{"compound": "InGa3N3Sb", "space_group": "No. 8", "system": "-2.4% (001) biaxial strain", "method": "SevenNet-l3i5 (machine-learned potential)", "atomic volume [Å³ per atom]": 19}
{"compound": "Nb13Ge3 (niobium germanide)", "space_group": "No. 202", "system": "(210)-oriented surface", "method": "DFT-r2SCAN", "specific surface energy [J/m2]": 2.3}
{"compound": "HoNiGe3 (holmium nickel germanide)", "space_group": "No. 65", "method": "DFT-r2SCAN", "remark": "4f moments left out", "net magnetic moment μ [μ_B/atom]": 0.0}
{"compound": "AuSbSn", "space_group": "No. 216", "method": "WC", "mean magnitude of the group velocity on the Fermi surface [10⁵ m/s]": 6.753}
{"compound": "La2Fe2P2N", "space_group": "No. 12", "method": "DFT-r2SCAN", "first-neighbor distance r(Fe–N) [Å]": 1.89, "first-neighbor distance r(Fe–P) [Å]": 2.29, "first-neighbor distance r(La–N) [Å]": 2.64}
{"compound": "Pd3NiAu2", "space_group": "P4/mmm", "method": "PBEsol+DMFT", "largest long-lived d-shell local moment in the paramagnetic state [Bohr magnetons]": 0.828, "largest instantaneous d-shell magnetic moment [Bohr magnetons]": 1.050}
{"compound": "Sn3TeSeS", "space_group": "No. 11", "system": "electrons", "method": "r2SCAN + spin-orbit coupling", "remark": "The undoped crystal's own electrons and holes change the coefficient by 10 μV/K or more up to 10¹⁸ per cm³ at 600 K and up to 10¹⁹ at 900 K, and the second set's often at heavier doping and lower temperature too. Those values hang on the gap, and on giving electrons and holes the same relaxation time. r2SCAN usually makes a gap too narrow. HSE06 gives these bands a gap of 0.54 eV", "max. power factor/τ (Seebeck magnitude ≥ 100 μV/K, T = 300 K) [×10¹⁰ W/(m K² s)]": 3.4, "max. power factor/τ (Seebeck magnitude ≥ 100 μV/K, T = 600 K) [×10¹⁰ W/(m K² s)]": 9.5, "max. power factor/τ (Seebeck magnitude ≥ 100 μV/K, T = 900 K) [×10¹⁰ W/(m K² s)]": 25}
{"compound": "PdTeBr2", "space_group": "No. 11", "method": "rVV10", "highest zone-center phonon frequency of the computed cell [cm^-1]": 203.2}
{"compound": "HfZrCu intermetallic", "space_group": "No. 129", "method": "DFT-r2SCAN", "net magnetic moment μ [μ_B/atom]": 0.0}
{"compound": "Tl5AsS4", "space_group": "C2/m", "method": "r2SCAN+rVV10", "E_hull [meV atom⁻¹]": 85, "energy of cohesion [eV atom⁻¹]": 3.03, "ρ_calc [g cm⁻³]": 7.63, "formation energy with SOC [eV atom⁻¹]": -0.262}
{"compound": "Ge2VO6", "space_group": "P21/c", "method": "DFT-HSE06", "magnitude of the largest V magnetic moment within atomic spheres [Bohr magnetons]": 0.76}
{"compound": "Na2CdPaSe4", "space_group": "P2/m", "method": "r2SCAN+rVV10", "net magnetic moment μ [μ_B/atom]": 0.0}